First-principles data

Sc0.067Al0.933N [No. 186], randomly mixed alloy; hybrid DFT (HSE06); calculated E_gap: 5.49 eV
O2SbTl [No. 15]; r2SCAN+rVV10; vibrational Helmholtz free energy at 50 K: 45 meV atom⁻¹; vibrational Helmholtz free energy at 100 K: 39 meV atom⁻¹; vibrational Helmholtz free energy at 200 K: 19 meV atom⁻¹; vibrational Helmholtz free energy at 298 K: -10 meV atom⁻¹; vibrational Helmholtz free energy at 600 K: -140 meV atom⁻¹; vibrational Helmholtz free energy at 1000 K: -369 meV atom⁻¹
Ga5InSe3Te3 [No. 8], under 0.5 GPa pressure; r2SCAN+D3(BJ); cell volume per atom: 27.9 Å³/atom
MgPt2 [C2/m]; DFT (r2SCAN); second-order elastic constant C11: 266 GPa; second-order elastic constant C12: 142 GPa; second-order elastic constant C13: 116 GPa; second-order elastic constant C22: 255 GPa; second-order elastic constant C23: 139 GPa; second-order elastic constant C33: 293 GPa
CoCr3 [No. 223]; DFT (r2SCAN); cell volume per atom: 11.7 Å³/atom
L10 FePt [No. 123], +3% strain applied along the [100] axis; HSE12s (remark: doubtful); total energy per atom referenced to zero strain: 5.916 meV atom⁻¹
Cu4Sc3Zn2 [No. 12]; DFT (r2SCAN); Bader volume averaged over Sc sites: 11.9 Å^3; Bader volume averaged over Cu sites: 18.4 Å^3; Bader volume averaged over Zn sites: 17.9 Å^3
Ga5InSb7Tl [No. 160]; PET-OMat-S+D3(BJ) (machine-learned potential); formation energy per atom: -0.01 eV/atom
TiAl(101) bonded to TiB(101) (FeB structure); r2SCAN+rVV10; separation work: 3.69 J/m2; work of adhesion Wad (at most 2γ_metal): 3.69 J/m2; Young's contact angle: 37 deg; vertical distance across the interface: 1.68 Å
BeCdSn2As4 [I-4]; r2SCAN+rVV10; Bader volume averaged over Be sites: 2.8 Å^3; Bader volume averaged over Cd sites: 22.3 Å^3; Bader volume averaged over Sn sites: 24.6 Å^3; Bader volume averaged over As sites: 31.1 Å^3
ZrVCr [Imma]; DFT (r2SCAN); fractional change in magnetic moment per fractional change in volume: 3.88; bulk modulus −V(∂P/∂V): 99.9 GPa
Ga4HfRu5 [No. 123]; DFT (r2SCAN); formation energy per atom: -0.43 eV/atom